{"compound": "Cd3O2Cl2", "space_group": "P21/c", "method": "r2SCAN", "formation energy [eV/atom]": -1.31}
{"compound": "Ba4Au3Br", "space_group": "Cmmm", "method": "r2SCAN", "formation energy [eV/atom]": -1.06}
{"compound": "ZrTaPt4", "space_group": "C2/m", "method": "r2SCAN", "formation energy [eV/atom]": -0.96}
{"compound": "TlIn4Al6IrO18", "space_group": "P312", "method": "r2SCANh", "formation energy [eV/atom]": -2.37}
{"compound": "Mn2IrZn2PtAl2", "space_group": "P-4m2", "method": "LDA", "remark": "doubtful: it includes the strain energy of another functional's geometry", "formation energy [eV/atom]": -0.32}
{"compound": "Ge3As2Se6", "space_group": "R-3m", "method": "r2SCAN+rVV10", "formation energy [eV/atom]": -0.13}
{"compound": "C49 HfSi2", "space_group": "Cmcm", "method": "r2SCAN", "formation energy [eV/atom]": -0.56}
{"compound": "Hf2Si", "space_group": "P63/mmc", "method": "r2SCAN", "formation energy [eV/atom]": -0.49, "experimental value": "Hf2Si (I4/mcm): formation enthalpy = -190 kJ/mol (298 K)"}